A Cu antisite on the Ag site (CuAg) in AgCuGa$_2$O$_4$ (P$\bar{6}$m2) (Δμ at the growth limit of lowest defect ΔH$_f$) was studied in r2SCAN with HSE06 band edges, where its formation energy with Fermi level in mid gap equals -0.07 eV.